Simulation summary

orthorhombic magnesium tantalum sulfide (MgTa2S4) in Imm2, at T = 300 K by DFT-r2SCAN -> κ_L,a 21 W/m-K, κ_ph ∥ b 5.9 W/m-K, lattice thermal conductivity κ_l in the c direction 19 W/m-K
orthorhombic yttrium scandium oxide (Y3ScO6) in Cmc2_1, at T = 600 K by DFT-r2SCAN -> lattice thermal conductivity 2.6 W/m-K, phonon thermal conductivity of the isotopically pure crystal 2.6 W/m-K, lattice thermal conductivity at a crystallite size of 100 nm 2.2 W/m-K, phonon thermal diffusivity D_ph 0.89 mm²/s, C_V 2.89 MJ/(m³ K), C_v-weighted anharmonic phonon linewidth as % of frequency 4.9
CrB-type MnB, at T = 600 K by DFT-r2SCAN (remark: metallic, and in good metals electrons carry most of the heat; by PBEsol, their part is 39 W/(m K) at 300 K; the lattice part leaves out scattering by electrons, so may be too high) -> lattice thermal conductivity 32 W/m-K, phonon thermal conductivity of the isotopically pure crystal 33 W/m-K, lattice thermal conductivity at a crystallite size of 100 nm 21 W/m-K, phonon thermal diffusivity D_ph 7.2 mm²/s, C_V 4.49 MJ/(m³ K), C_v-weighted anharmonic phonon linewidth as % of frequency 1.3
triclinic YPSe3S in P-1, at T = 300 K by r2SCAN+rVV10 -> κ_L,a 2.7 W/m-K, κ_ph ∥ b 2.0 W/m-K, lattice thermal conductivity κ_l in the c direction 0.83 W/m-K
Cu2(AsO4)Cl in P21/m, at 600 K by DFT-r2SCAN -> κ_L,a 1.2 W/m-K, κ_ph ∥ b 1.7 W/m-K, lattice thermal conductivity κ_l in the c direction 2.2 W/m-K
HfTiO4 in P-1, at 300 K by DFT-r2SCAN -> κ_L,a 5.7 W/m-K, κ_ph ∥ b 6.0 W/m-K, lattice thermal conductivity κ_l in the c direction 4.4 W/m-K
monoclinic Ca6TeSe5 in C2/m, at T = 600 K by r2SCAN+rVV10 -> κ_L,a 3.9 W/m-K, κ_ph ∥ b 3.7 W/m-K, lattice thermal conductivity κ_l in the c direction 4.0 W/m-K
orthorhombic Er2SiO4S in Cmce, at T = 600 K by DFT-r2SCAN -> κ_L,a 2.0 W/m-K, κ_ph ∥ b 1.7 W/m-K, lattice thermal conductivity κ_l in the c direction 2.1 W/m-K
orthorhombic GeAsSe in Pnna, at T = 600 K by r2SCAN+rVV10 -> κ_L,a 2.3 W/m-K, κ_ph ∥ b 2.5 W/m-K, lattice thermal conductivity κ_l in the c direction 0.41 W/m-K
ErBO3 in C2/c, at 300 K by DFT-r2SCAN -> lattice thermal conductivity 5.7 W/m-K, phonon thermal conductivity of the isotopically pure crystal 5.8 W/m-K, lattice thermal conductivity at a crystallite size of 100 nm 3.1 W/m-K, phonon thermal diffusivity D_ph 2.3 mm²/s, C_V 2.46 MJ/(m³ K), C_v-weighted anharmonic phonon linewidth as % of frequency 2.2
tetragonal MnBaAsF in P4/nmm, at T = 600 K by DFT-r2SCAN -> lattice thermal conductivity 2.9 W/m-K, phonon thermal conductivity of the isotopically pure crystal 2.9 W/m-K, lattice thermal conductivity at a crystallite size of 100 nm 2.2 W/m-K, phonon thermal diffusivity D_ph 1.6 mm²/s, C_V 1.87 MJ/(m³ K), C_v-weighted anharmonic phonon linewidth as % of frequency 2.9
monoclinic sodium iron platinum oxide (Na4FePtO6) in C2, at T = 600 K by r2SCAN+U -> κ_L,a 3.1 W/m-K, κ_ph ∥ b 2.7 W/m-K, lattice thermal conductivity κ_l in the c direction 2.2 W/m-K
MgFeSiO4 in Pnma, at 300 K by r2SCAN+U -> lattice thermal conductivity 7.0 W/m-K, phonon thermal conductivity of the isotopically pure crystal 7.1 W/m-K, lattice thermal conductivity at a crystallite size of 100 nm 5.2 W/m-K, phonon thermal diffusivity D_ph 2.6 mm²/s, C_V 2.69 MJ/(m³ K), C_v-weighted anharmonic phonon linewidth as % of frequency 1.7
monoclinic bismuth scandium sulfide (BiSc3S6) in P2_1/m, at T = 600 K by DFT-r2SCAN -> lattice thermal conductivity 1.0 W/m-K, phonon thermal conductivity of the isotopically pure crystal 1.0 W/m-K, lattice thermal conductivity at a crystallite size of 100 nm 0.97 W/m-K, phonon thermal diffusivity D_ph 0.52 mm²/s, C_V 1.93 MJ/(m³ K), C_v-weighted anharmonic phonon linewidth as % of frequency 7.0
monoclinic CuLaSeS in P2_1/c, at T = 300 K by DFT-r2SCAN -> lattice thermal conductivity 1.4 W/m-K, phonon thermal conductivity of the isotopically pure crystal 1.4 W/m-K, lattice thermal conductivity at a crystallite size of 100 nm 1.1 W/m-K, phonon thermal diffusivity D_ph 0.79 mm²/s, C_V 1.81 MJ/(m³ K), C_v-weighted anharmonic phonon linewidth as % of frequency 5.1
AsO2 in P-1, at 600 K by r2SCAN+rVV10 -> κ_L,a 3.3 W/m-K, κ_ph ∥ b 1.5 W/m-K, lattice thermal conductivity κ_l in the c direction 4.2 W/m-K